C13H8CuN4O6 [P-1] by r²SCAN+rVV10 => energy above hull (E_hull) 290 meV atom⁻¹, cohesive energy E_c 5.26 eV/atom, volumetric mass density 2.03 g/cc
monoclinic Bi₅CsS₈ [C2/m, #12] by r²SCAN+rVV10 => energy above hull (E_hull) 27 meV atom⁻¹, cohesive energy E_c 3.30 eV/atom, volumetric mass density 5.94 g/cc, formation energy per atom including spin-orbit coupling -0.462 eV/atom
BaTeCl6 [C2/m] by r²SCAN+rVV10 => energy above hull (E_hull) 66 meV atom⁻¹, cohesive energy E_c 3.15 eV/atom, volumetric mass density 3.51 g/cc, formation energy per atom including spin-orbit coupling -1.565 eV/atom
trigonal Nb₂LaCs₃O₈ [P3̄m1, #164] by DFT-r2SCAN => energy above hull (E_hull) 6 meV atom⁻¹, cohesive energy E_c 5.79 eV/atom, volumetric mass density 4.66 g/cc
BaTeO3 [Pnma] by DFT-r2SCAN => energy above hull (E_hull) 0.0 meV atom⁻¹, cohesive energy E_c 4.66 eV/atom, volumetric mass density 5.49 g/cc, formation energy per atom including spin-orbit coupling -2.082 eV/atom
LiAgPu2Se4 [P2/m] by DFT-r2SCAN => energy above hull (E_hull) 14 meV atom⁻¹, cohesive energy E_c 4.13 eV/atom, volumetric mass density 7.72 g/cc, formation energy per atom including spin-orbit coupling -1.476 eV/atom
Cs8Sb2Se [Immm] by r²SCAN+rVV10 => energy above hull (E_hull) 14 meV atom⁻¹, cohesive energy E_c 2.09 eV/atom, volumetric mass density 4.39 g/cc, formation energy per atom including spin-orbit coupling -0.768 eV/atom
triclinic C₁₈H₂₀N₂O₄S₂ [P1̄, #2] by r²SCAN+rVV10 => energy above hull (E_hull) 231 meV atom⁻¹, cohesive energy E_c 4.79 eV/atom, volumetric mass density 1.52 g/cc
monoclinic InBi₂S₄I [C2/m, #12] by r²SCAN+rVV10 => energy above hull (E_hull) 13 meV atom⁻¹, cohesive energy E_c 3.25 eV/atom, volumetric mass density 6.18 g/cc, formation energy per atom including spin-orbit coupling -0.487 eV/atom
rhombohedral OsLi₆RbO₆ [R3̄m, #166] by DFT-r2SCAN => energy above hull (E_hull) 0.0 meV atom⁻¹, cohesive energy E_c 4.38 eV/atom, volumetric mass density 4.92 g/cc, formation energy per atom including spin-orbit coupling -1.855 eV/atom
monoclinic PdCuPbF₆ [C2, #5] by r²SCAN+U => energy above hull (E_hull) 80 meV atom⁻¹, volumetric mass density 5.73 g/cc, formation energy per atom including spin-orbit coupling -1.846 eV/atom
C16H14N2OS2 [C2] by r²SCAN+rVV10 => energy above hull (E_hull) 270 meV atom⁻¹, cohesive energy E_c 4.97 eV/atom, volumetric mass density 1.36 g/cc
La7PBr12 [R-3] by r²SCAN+rVV10 => energy above hull (E_hull) 26 meV atom⁻¹, cohesive energy E_c 4.61 eV/atom, volumetric mass density 4.75 g/cc
rhombohedral CsInC₂O₆ [R3̄, #148] by DFT-r2SCAN => energy above hull (E_hull) 0.0 meV atom⁻¹, cohesive energy E_c 5.27 eV/atom, volumetric mass density 4.02 g/cc
monoclinic Tl₂RbSeF [P2₁/m, #11] by r²SCAN+rVV10 => energy above hull (E_hull) 73 meV atom⁻¹, cohesive energy E_c 3.17 eV/atom, volumetric mass density 6.70 g/cc, formation energy per atom including spin-orbit coupling -1.307 eV/atom
monoclinic InTl₃Sb₂Se₆ [C2/m, #12] by r²SCAN+rVV10 => energy above hull (E_hull) 13 meV atom⁻¹, cohesive energy E_c 3.09 eV/atom, volumetric mass density 7.21 g/cc, formation energy per atom including spin-orbit coupling -0.431 eV/atom